ordered Hf0.5Ti0.5O2 (space group P-4m2, #115) was studied in DFT-PBEsol, where its cell volume V (6 atoms) equals 61.45 Å³.
Within SevenNet-l3i5 (machine-learned potential), BaPbIrGe2 (space group I4mm) is found to have a cell volume V of 245.3 Å³ and a number of atoms in the cell of 10.
Within r²SCAN+rVV10, Ge8Te7Se (space group R3m, #160) is found to have a cell volume V (hexagonal axes) of 1285 Å³ and a number of formula units Z of 3.
La2InO2 (space group I4/mmm, #139) was studied in r²SCAN+rVV10, where its unit cell volume (Z = 2) equals 233.9 Å³.
Within DFT-r2SCAN, rhombohedral cesium trichlorogermanate (space group R3m, #160) is found to have a cell volume V (hexagonal axes, Z = 3) of 486.0 Å³ and a volume per atom of 32.40 Å³.
SnGeSi14 (space group R3) was studied in GFN1-xTB (tight binding), where its conventional cell volume (hexagonal axes) equals 985.5 Å³, its number of formula units Z equals 3 and its volume per atom equals 20.53 Å³.
Within DFT-PBEsol, TaCo2B2 (space group I4/mmm) is found to have a cell volume of 94.02 Å³ and a number of atoms in the cell of 10.
Mg4SnTe5 (space group Immm) was studied in PET-OMAD-S (machine-learned potential), where its volume of the conventional unit cell equals 534.1 Å³, its number of atoms in the cell equals 20 and its volume per atom equals 26.71 Å³.
Within rev-vdW-DF2, Ge2BiSbTe5 (space group Cm, #8) is found to have a unit cell volume (18 atoms) of 592.3 Å³ and a volume per atom of 32.90 Å³.
MgZnSn2O6 (space group R3, #146) was studied in PBE+D3(BJ), where its unit-cell volume (hexagonal axes) equals 352.8 Å³, its number of formula units Z equals 3 and its volume per atom equals 11.76 Å³.
Within MACE-MPA-0 (machine-learned potential), TiNbMo4 (space group F-43m) is found to have a cell volume V of 403.6 Å³ and a number of formula units Z of 4.
Within DFT-r2SCAN, TbZnSn (space group P63mc) is found to have a unit cell volume of 139.9 Å³ and a number of formula units Z of 2.
silicon(IV) oxide (SiO2) (space group P2/c, #13) was studied in DFT-r2SCAN, where its conventional cell volume equals 1023 Å³, its number of atoms in the cell equals 54 and its volume per atom equals 18.95 Å³.
Within r²SCAN+D3(BJ), cubic cadmium monosulfide (space group F-43m, #216) is found to have a volume of the conventional unit cell (8 atoms) of 199.4 Å³.
Mg2Pt5AsP (space group P4mm) was studied in LAK, where its volume of the conventional unit cell equals 150.1 Å³ and its number of formula units Z equals 1.
Within DFT-PBEsol, TiMo3 (space group P4/mmm, #123) is found to have a volume of the unit cell (Z = 1) of 60.87 Å³.
Ca2Sn2AsP (space group P4mm) was studied in mBEEF, where its cell volume equals 160.8 Å³, its number of formula units Z equals 1 and its volume per atom equals 26.81 Å³.
Within DFT-r2SCAN, AgCuZnGeSe4 (space group I-4, #82) is found to have a volume of the unit cell of 372.5 Å³ and a number of atoms in the cell of 16.
Within DFT-PBEsol, Mn8Si (space group I4/mmm, #139) is found to have a volume of the conventional unit cell (18 atoms) of 188.8 Å³.
RbKO (space group P4/nmm, #129) was studied in DFT-r2SCAN, where its cell volume equals 133.1 Å³ and its number of atoms in the cell equals 6.
Within DFT-PBEsol, Cu4Si (space group I4/m) is found to have a unit cell volume of 116.0 Å³ and a number of formula units Z of 2.
Within MACE-MPA-0 (machine-learned potential), YSc3Ga2N6 (space group P3m1, #156) is found to have a unit-cell volume of 137.2 Å³, a number of formula units Z of 1 and a volume per atom of 11.43 Å³.
Within DFT-PBEsol, Pd2Co7Sn3 (space group P3m1, #156) is found to have a cell volume (Z = 1) of 160.6 Å³.
CoNi2Ga3Ge (space group R-3m) was studied in DFT-r2SCAN, where its unit cell volume (hexagonal axes, 42 atoms) equals 554.8 Å³.